Simulation summary

crystal; space group; functional; result
Ba2MgO6Po; Fm-3m, No. 225; r²SCAN; highest-frequency O NQR line 2.20 MHz
Br6HfLiNa; P-31c, No. 163; r2SCAN+rVV10; highest-frequency Br NQR line 58.7 MHz